formula, symmetry, system, theory, remark, result
Li3Mn2Cl7, Cmc21, -, r2SCAN+U shifted to the HSE06 gap, -, static index of refraction (electronic only) 1.76; ε_∞ 3.09; optical constant n at 589 nm 1.79; birefringence Δn at long wavelengths 0.006; birefringence value (Δn) at λ = 589 nm 0.007; Abbe number 42
hexagonal HfSiZr, "P-62m, hexagonal", -, r2SCAN meta-GGA, -, energy width ΔE of the hyperbolic window 0.00 eV; mean imaginary dielectric constant ε₂ due to interband transitions at wavelengths of 800 to 2500 nm 25
triclinic CuC2NH2Br, "P-1, triclinic", conduction-band electrons, r2SCAN+SOC, "The undoped crystal's own electrons and holes change the coefficient by 10 μV/K or more up to 10¹⁹ per cm³ at 900 K, and the second set's often at heavier doping and lower temperature too. Those values hang on the gap, and on giving electrons and holes the same relaxation time. r2SCAN usually makes a gap too narrow. HSE06 gives these bands a gap of 2.04 eV", maximum power factor divided by relaxation time at 300 K 10 ×10¹⁰ W/(m K² s); maximum power factor divided by relaxation time at 600 K 14 ×10¹⁰ W/(m K² s); maximum power factor divided by relaxation time at 900 K 14 ×10¹⁰ W/(m K² s)
trigonal Al2Fe7, "P-3m1, trigonal", -, r2SCAN meta-GGA, -, calculated density 6.81 g/cm3
BaP2, P21/c, electrons, r2SCAN+SOC, "The undoped crystal's own electrons and holes change the coefficient by 10 μV/K or more up to 10¹⁹ per cm³ at 900 K, and the second set's often at heavier doping and lower temperature too. Those values hang on the gap, and on giving electrons and holes the same relaxation time. r2SCAN usually makes a gap too narrow. HSE06 gives these bands a gap of 1.12 eV", Seebeck coefficient at 300 K and a carrier concentration of 1e+18 cm⁻³ -425 uV/K; Seebeck coefficient at 300 K and a carrier concentration of 1e+19 cm⁻³ -233 uV/K; Seebeck coefficient at 300 K and a carrier concentration of 1e+20 cm⁻³ -80 uV/K; Seebeck coefficient at 300 K and a carrier concentration of 1e+21 cm⁻³ -44 uV/K
rhombohedral CSSc2, "R3m, rhombohedral", +2% (0001) biaxial strain, vdW-DF, -, strain energy 10.23 meV per atom; avg. in-plane stress (+ = tension) 5.191 GPa
cubic NpPa3Rb4S12, "Im-3m, cubic", -, r2SCAN+rVV10, -, nearest-neighbour Np–S distance 2.60 angstrom; nearest-neighbour Pa–S distance 2.61 angstrom; nearest-neighbour Rb–S distance 3.69 angstrom
H2LiN, -, "V(Li)[0] center in a sheet, periodic cell with 48 atoms", r2SCAN meta-GGA, doubtful, electron work function 4.82 eV
cubic Pt7Ti(111) surface, "Fm-3m, cubic", slab: large, RPBE, -, RPBE adsorption energy of H -0.41 eV; RPBE adsorption energy of OH -0.81 eV; RPBE-calculated ΔE_ads(H) − ΔE_ads(OH) 0.40 eV
monoclinic Br5CdRbSn, "C2/c, monoclinic", -, r2SCAN+rVV10, -, mean Bader atomic volume of rubidium 30.1 Å³; mean Bader atomic volume of cadmium 21.6 Å³; mean Bader atomic volume of tin 23.8 Å³; mean Bader atomic volume of bromine 42.5 Å³
SrPt4In6, I-42m, -, r2SCAN meta-GGA, -, resistivity–mean free path product along the worst axis 32.6 ×10⁻¹⁶ Ω m²
Pd5BH4, C2/m, -, r2SCAN with the coupling to phonons, -, electronic specific heat coefficient γ calculated with r2SCAN 7.63 mJ/(mol K²)
tetragonal C2CoLa, "P41, tetragonal", -, r2SCAN meta-GGA, -, n(C 2p) per atom summed over filled states 3.2; occupied C 2p band center relative to the Fermi level -4.98 eV
amorphous B71N29 (ρ = 2.458 g/cm³), -, -, r2SCAN+rVV10, a learned potential made the glass, harmonic heat capacity at 100 K 0.153 kJ/(kg K); harmonic heat capacity at 150 K 0.346 kJ/(kg K); harmonic heat capacity at 200 K 0.560 kJ/(kg K); harmonic heat capacity at 250 K 0.768 kJ/(kg K); harmonic heat capacity at 300 K 0.957 kJ/(kg K); harmonic heat capacity at 400 K 1.26 kJ/(kg K)
Ni2PdTiO6, R3, -, r2SCAN+U, -, n(O 2p) per atom summed over filled states 5.0; barycentre of the filled part of the O 2p band referenced to the valence band edge E_v -3.43 eV
rhombohedral In2N4ScY, "R3m, rhombohedral", uniaxial strain ε = -2% along [0001], GGA-PBEsol, -, lattice constant a 3.328 angstrom; c-axis length 31.28 angstrom; calculated density 6.964 g/cm3; average nearest-neighbor distance ⟨d_NN⟩ 2.302 angstrom; min. Sc–1NN distance 2.243 angstrom; largest Sc–ligand distance in the first coordination shell 2.303 angstrom
orthorhombic Bi2NpO8Y, "Cmmm, orthorhombic", -, r2SCAN meta-GGA, -, enthalpy of formation -2.32 eV per atom
tetragonal Ir2SrZn9, "I41/amd, tetragonal", -, r2SCAN meta-GGA, -, interband part of Im ε(ω) at a photon energy of 3 eV 12; interband part of Im ε(ω) at a photon energy of 5 eV 5.4
monoclinic Au3In2Sn, "P21/m, monoclinic", 119Sn Mössbauer spectrum, r2SCAN meta-GGA, -, "δ_IS (Sn, rel. to CaSnO3 or SnO2) 2.40 mm/s; quadrupole splitting (QS) at the Sn site -0.31 mm/s; zz component of the Sn electric-field-gradient tensor in its principal axis system 3.71 ×10²¹ V/m²; electric field gradient asymmetry η at the tin nucleus 0.32"
rhombohedral Ca2GaO6Pt, "R-3, rhombohedral", 4 GPa, MACE-MPA-0 (machine-learned potential), -, frequency of the lowest Γ-point optical mode (negative values denote imaginary frequencies) -61.80 cm^-1
tetragonal LiRbSe5U2, "I4/mcm, tetragonal", -, r2SCAN+rVV10, -, absolute difference between majority- and minority-spin VBM energies 0.24 eV; onset of opposite-spin states above the bottom of the conduction band 0.76 eV
4H-SiC/Ti0.9B0.1O1.95 interface, -, -, r2SCAN with hybrid band edges, a learned potential made the glass, VBO (barrier for holes) 1.858 eV
orthorhombic BrF2K3(010) surface, "Immm, orthorhombic", 13.1-Å-thick slab, r2SCAN+SOC, -, surface EA 0.80 eV
triclinic Rh3Se4, "P-1, triclinic", -, r2SCAN meta-GGA, -, mean Bader atomic volume of rhodium 16.0 Å³; mean Bader atomic volume of selenium 20.4 Å³